With r2SCAN+rVV10, we obtain for Ba6TeSe5 (space group C2/m) an energy above hull of 11 meV/atom, a cohesive energy of 4.78 eV/atom, a density of 5.00 g/cm³ and a formation energy with spin-orbit coupling of -2.336 eV/atom.

With HSE06 + SOC, we obtain for the interface of AlAsSb (Sb content 62.5%) with Hg0.4375Zn0.5625Se0.3125Te0.6875, pseudomorphic on ZnTe(110) a hole barrier from the first layer into the second of 0.0441 eV, a calculated first layer's gap of 1.47 eV and a calculated second layer's gap of 0.711 eV.